Y5BS4 (I4/m)
functional: r²SCAN
volume of the unit cell (20 atoms): 419.4 Å³

Lu2CN2O2 (P63/mmc)
functional: PET-MAD-S 1.6 (machine-learned potential)
unit cell volume: 183.3 Å³
number of formula units Z: 2

Ba2NiP2 (I4/mmm)
functional: PET-OMat-S (machine-learned potential)
volume of the unit cell: 316.9 Å³
number of atoms in the cell: 10

ZnGeO2 (Cmc21)
functional: LDA
cell volume (16 atoms): 179.4 Å³

ordered Sr0.25Ca0.75RuP (I4mm)
functional: HSE06
volume of the conventional unit cell: 529.3 Å³
number of atoms in the cell: 24

Ca5VP4 (P21/m)
functional: r²SCAN
unit cell volume (Z = 2): 462.6 Å³

Ra2LaPaO6 (Fm-3m)
functional: r²SCAN
unit-cell volume: 753.6 Å³
number of formula units Z: 4

In5GaP6 (Pm)
functional: LDA
unit cell volume: 286.8 Å³
number of atoms in the cell: 12

Y2PtSe4 (P21/m)
functional: r2SCAN+rVV10
volume of the unit cell: 959.3 Å³
number of atoms in the cell: 42

witherite (barium carbonate)
functional: r2SCAN+rVV10
unit cell volume: 298.2 Å³
number of formula units Z: 4
volume per atom: 14.91 Å³

V2ReO6 (C2/m)
functional: r²SCAN
conventional cell volume: 371.9 Å³
number of atoms in the cell: 36

wurtzite zinc oxide (P63mc)
functional: PBEsol+D3(BJ)
volume of the conventional unit cell (Z = 2): 46.36 Å³